First-principles data

Crystal  Symmetry  Functional  Remark  Result
tetragonal P₄Se₂S₈  I4₁/amd  DFT-r2SCAN  -  cell volume 1677 Å³; number of atoms in the cell 56
orthorhombic YSnSe₃  Imm2  DFT-r2SCAN  -  cell volume (Z = 2) 289.0 Å³
monoclinic HfW₂O₆  P2₁/c  DFT-r2SCAN  -  cell volume 208.8 Å³; number of formula units Z 2
Heusler TiCo₂Al  -  DFT (LDA)  -  cell volume (Z = 4) 184.9 Å³; volume per atom 11.55 Å³
A15 Cr₃Ga  -  vdW-DF-cx  -  cell volume 93.76 Å³; number of atoms in the cell 8; volume per atom 11.72 Å³
tetragonal BaTiO₃  P4mm  DFT-r2SCAN  -  cell volume (5 atoms) 64.90 Å³
triclinic Cu₂TeI₃Br₃  P1  PBEsol+D3(BJ)  doubtful: this method may have relaxed the cell to another structure than the given one  cell volume (9 atoms) 254.0 Å³
monoclinic Mg₂Au₂Ga  C2/m  SG4  -  cell volume (10 atoms) 185.5 Å³
tetragonal PrVO₂S  P4/mmm  PET-OMat-S (machine-learned potential)  -  cell volume 76.54 Å³; number of atoms in the cell 5
tetragonal Ta₆Ni₁₆Ga₄Ge₃  I4/mmm  DFT-r2SCAN  -  cell volume 729.1 Å³; number of atoms in the cell 58
Hf4AlGa  I422  PET-MAD-S 1.6 (machine-learned potential)  -  cell volume (12 atoms) 238.3 Å³
rhombohedral Pb₂TeS  R3̄m  DFT-PBEsol  -  cell volume (hexagonal axes, 12 atoms) 349.9 Å³
monoclinic LuScTa₂O₈  P2  DFT-r2SCAN  -  cell volume (Z = 1) 145.5 Å³; volume per atom 12.12 Å³
rhombohedral RbPbCo₂Cl₈  R3̄  r2SCAN+U+rVV10  -  cell volume (hexagonal axes) 965.9 Å³; number of atoms in the cell 36; volume per atom 26.83 Å³
SrO2  C2/c  DFT-r2SCAN  -  cell volume 179.8 Å³; number of formula units Z 4
triclinic NaSrSbSe₃  P1  r2SCAN+rVV10  -  cell volume 170.3 Å³; number of atoms in the cell 6
tetragonal Li₆VBr₄Cl₄  I4/mmm  DFT-r2SCAN  -  cell volume (Z = 2) 594.8 Å³
RhSn2  I4/mcm  LAK  -  cell volume (Z = 4) 250.3 Å³
tetragonal SrIr₂As₂  I4/mmm  DFT-PBEsol  -  cell volume (10 atoms) 196.1 Å³; volume per atom 19.61 Å³
rhombohedral BeBiO₃  R3  DFT-r2SCAN  -  cell volume (hexagonal axes) 373.0 Å³; number of atoms in the cell 30; volume per atom 12.43 Å³
orthorhombic MgTe₂  Pnnm  HSEsol  -  cell volume 176.6 Å³; number of atoms in the cell 6; volume per atom 29.43 Å³
hexagonal Ti₃Co₂Ag₃  P6̄2m  r2SCAN+rVV10  -  cell volume (8 atoms) 118.4 Å³; volume per atom 14.80 Å³
MgInAlSe4  I-4  SevenNet-0 (machine-learned potential)  -  cell volume 394.3 Å³; number of formula units Z 2
tetragonal ScInN₂  P4/mmm  DFT-PBEsol  -  cell volume 47.51 Å³; number of formula units Z 1
ZnSn3O4  I4mm  SevenNet-l3i5+D3(BJ) (machine-learned potential)  -  cell volume 277.3 Å³; number of atoms in the cell 16; volume per atom 17.33 Å³
rhombohedral MgZnS₂  R3̄m  DFT-r2SCAN  -  cell volume (hexagonal axes) 274.2 Å³; number of atoms in the cell 12
cubic Na₃Bi  Fm3̄m  DFT-PBEsol  -  cell volume 441.9 Å³; number of atoms in the cell 16; volume per atom 27.62 Å³
tetragonal InAl₄P₄As  I4̄  DFT-HSE06  -  cell volume 436.8 Å³; number of atoms in the cell 20
Zr3MoN4  Pm-3m  DFT-r2SCAN  -  cell volume (Z = 1) 93.36 Å³
tetragonal MgPt₅Si  P4/mmm  DFT-r2SCAN  -  cell volume (7 atoms) 107.6 Å³
tetragonal Ti₅Co₂ZnIn₂  P4/mbm  DFT-r2SCAN  -  cell volume 324.4 Å³; number of formula units Z 2
rhombohedral AgIn₂  R3m  PET-MAD-S 1.6 (machine-learned potential)  -  cell volume (hexagonal axes) 204.4 Å³; number of atoms in the cell 9